Q: What does r2SCAN give for FeNi$_{3}$ intermetallic [C2/m, #12]?
A: The electric field gradient V$_{zz}$ at Fe is -2.70 ×10²¹ V/m² and the Fe quadrupolar asymmetry parameter η$_{Q}$ is 0.46.

Task: estimate the r2SCAN+rVV10 result for K$_{2}$ZrI$_{2}$Cl$_{4}$ [I4/mmm, #139].
Answer: density of states effective mass for electrons 5.3 m0, effective DOS N$_{c}$ (T = 300 K) 3e+20 cm^-3, CB1–CB2 separation 0.00 eV, effective hole mass 1.5 m0, density of states effective mass of holes 2.2 m0 and valence-band effective DOS at 300 K 8e+19 cm^-3

Q: What does HSE06 give for iron(II) diphosphate [P$\bar{1}$, #2]?
A: The largest sphere-integrated Fe moment magnitude is 3.43 Bohr magnetons.

Task: estimate the SevenNet-l3i5 (machine-learned potential) result for a (11$\bar{2}$0) slab of LaRuCo$_{2}$ intermetallic [R3m, #160] (4.1 Å slab).
Answer: surface formation energy 1.4 J m⁻²

Task: estimate the r2SCAN+rVV10 result for Pm-3m ThTe(110) on Fd-3m YNi2(100).
Answer: separation work 2.51 J m⁻², shortest nearest-neighbor distance across the interface 2.49 Å and work function of ThTe minus that of YNi$_{2}$ -1.34 eV

Q: What does Boltzmann equation in PET-MAD, on a structure that the potential relaxed and DFT didn't give for CsCu$_{3}$Hg$_{2}$SnAs$_{4}$Se$_{12}$ [C2, #5] (temperature: 300)?
A: The directionally averaged lattice contribution to the thermal conductivity at 300 K (MLFF + BTE) is 0.50 W m-1 K-1, the lattice contribution to the thermal conductivity at 300 K, maximum over all directions (Boltzmann transport, machine-learnt potential) is 0.53 W m-1 K-1, the lattice thermal conductivity along the least conductive direction at 300 K (BTE, machine-learned potential) is 0.46 W m-1 K-1, the κ$_{L}$,max/κ$_{L}$,min at 300 K (MLIP, BTE) is 1.15, the κ$_{L}$,avg (300 K, isotopically pure, BTE, MLIP) is 0.50 W m-1 K-1 and the mode-averaged relative phonon linewidth ⟨Γ/ω⟩ (MLFF + BTE, 300 K) is 3.40 %.

Task: estimate the HSE06 result for a (10$\bar{1}$) slab of calcium cobalt oxide (Ca$_{5}$CoO$_{6}$) [C2/m, #12] (Ca$_{5}$CoO$_{6}$-terminated, with Ca$_{5}$CoO$_{6}$ beneath, from the bulk band edges).
Answer: surface electron affinity χ 0.3 eV

Task: estimate the r2SCAN+rVV10 result for I4/mmm Ba3In2O6(001) on Pm-3m ScF3(100).
Answer: separation work 1.50 J m⁻², shortest nearest-neighbor distance across the interface 2.15 Å and interfacial dipole shift -3.83 eV

Task: estimate the PBEsol result for a (10-10) film of Sc$_{3}$As$_{2}$S (film thickness ~10 Å, {211}-oriented with respect to the parent cubic axes).
Answer: a-axis length 3.769 Å, b-axis length 9.220 Å, average nearest-neighbor distance ⟨d$_{NN}$⟩ 2.576 Å and out-of-plane distance between the outermost atoms 8.842 Å

Q: What does r2SCAN+U shifted to the HSE06 gap give for CeTiO$_{3}$Cl [C2/m, #12]?
A: The computed onset energy in excess of the band gap E$_{g}$ is 0.08 eV, the energy at which direct absorption first reaches 10 per micrometre is 5.72 eV, the direct absorption coefficient at 589 nm is 0.00 per μm and the theoretical maximum power conversion efficiency of a 0.5 μm thick solar cell from direct absorption is 6.5 %.

Q: What does r2SCAN+rVV10 give for non-crystalline SiC$_{0.667}$ (ρ = 2.417 g/cm³) (remark: a learned potential made the glass)?
A: The c$_{v}$ (harmonic, 500 K) is 0.969 kJ/(kg K) and the c$_{v}$ (harmonic, 600 K) is 1.02 kJ/(kg K).

Task: estimate the r2SCAN result for Ca2PdZn3Al4 [P-4m2].
Answer: reflectivity (450 nm) 54 %, reflectivity (550 nm) 55 %, reflectivity (633 nm) 61 % and reflectivity (650 nm) 61 %

Q: What does r2SCAN give for ScNiP [P21/m]?
A: The cell volume per atom is 14 Å³/atom.

Task: estimate the r2SCAN result for Sc2PtZn3 [Fmmm].
Answer: Zn–Zn nearest-neighbor distance 2.47 Å, d$_{NN}$(Pt–Zn) 2.55 Å, d$_{NN}$(Sc–Pt) 2.90 Å and d$_{NN}$(Sc–Zn) 2.94 Å

Q: What does r2SCAN give for LuMg7 [P-43m]?
A: The formation energy from the elements is 0.0 eV per atom.

Task: estimate the r2SCAN with HSE06 band edges result for an Ag-site vacancy (V$_{Ag}$) in barium silver silicide (Ba$_{2}$AgSi$_{3}$) [Fddd, #70] (in the growth regime where the defect forms most readily).
Answer: defect formation energy ΔH$_{D}$,q (q = 0, E$_{F}$ = E$_{V}$) 0.52 eV and defect formation energy ΔH$_{D}$,q (q = -1, E$_{F}$ = E$_{V}$) 0.52 eV

Task: estimate the r2SCAN result for niobium nitride (Nb$_{3}$N$_{4}$) [Pm$\bar{3}$m, #221].
Answer: lowest principal plasma energy 7.07 eV, middle principal plasma frequency normalised by the highest 1, planar-surface α$_{s}$ 37 %, light transmittance τ$_{v}$ of a layer of thickness 10 nm under daylight illumination 24 %, quasi-static Q$_{LSPR}$ (−ε$_{1}$/ε$_{2}$) at 633 nm 0.00 and optical reflectance for 633 nm light 39 %

Q: What does r2SCAN give for stillwellite-type BaBAsO$_{5}$?
A: The formation energy from the elements is -2.4 eV per atom.

Q: What does r2SCAN+rVV10 with HSE06 band edges give for the InTaO$_{4}$(010)/Pt(111) interface?
A: The n-type Schottky barrier height is 2.26 eV.

Task: estimate the r2SCAN result for barium manganese selenide (BaMn$_{2}$Se$_{3}$) [Cmcm, #63].
Answer: Curie–Weiss temperature -817 K

Q: What does r2SCAN give for calcium hafnium oxide [Im$\bar{3}$, #204]?
A: The G-modulus is 96 GPa and the elastic modulus is 244 GPa.

Task: estimate the r2SCAN+rVV10 result for Y$_{4}$AgTeSe$_{2}$ [P2/m, #10].
Answer: L* value 71, CIE 1976 a* coordinate -2, CIELAB b* 18 and C* (CIELAB color) 18

Q: What does r2SCAN give for HfNiPtCu [I-4m2]?
A: The unscreened Drude plasma energy is 4.67 eV, the minimum Drude plasma frequency over polarization directions is 4.20 eV, the energy of the lowest plasmon mode is 16.26 eV, the onset of interband transitions is 0.51 eV, the solar absorptance at zero transmittance is 46 % and the T$_{vis}$ of a 10 nm film is 19 %.

Q: What does r2SCAN+rVV10 shifted to the HSE06 gap give for RbBrCl$_{2}$ [R$\bar{3}$m, #166]?
A: The computed onset energy in excess of the band gap E$_{g}$ is 0.32 eV, the direct absorption coefficient at 589 nm is 0.00 per μm and the theoretical maximum power conversion efficiency of a 0.5 μm thick solar cell from direct absorption is 0.2 %.